Within r2SCAN, Rb2AgLuF6 (I4/m) is found to have an ε_∞ (r2SCAN) of 2.23.
Within r2SCAN, BiZn2O2(PO4) (Pnma) is found to have an ε_∞ (r2SCAN) of 3.81.
HgCdTe2 (Pbam) was studied in r2SCAN, where its ε_∞ (r2SCAN) equals 9.67.
BaTiTeO6 (P312) was studied in r2SCAN, where its ε_∞ (r2SCAN) equals 3.70.
Within r2SCAN, SrCaBe4Al4N8 (P4/m) is found to have an ε_∞ (r2SCAN) of 4.82.
Within r2SCAN, MgBe2O3 (Imm2) is found to have an ε_∞ (r2SCAN) of 2.94.
Al13AsP10Se3 (P3) was studied in r2SCAN, where its ε_∞ (r2SCAN) equals 7.17.
Al2SiTe (P-4m2) was studied in r2SCAN, where its ε_∞ (r2SCAN) equals 9.77.
Within r2SCAN, HgIn4P4S (R3m) is found to have an ε_∞ (r2SCAN) of 9.57.
Ca3TeO6 (P21/c) was studied in r2SCAN, where its ε_∞ (r2SCAN) equals 3.43.
Within r2SCAN, TeO3 (C2) is found to have an ε_∞ (r2SCAN) of 6.09.
Within r2SCAN, Ba3Sn2 (P43212) is found to have an ε_∞ (r2SCAN) of 18.80.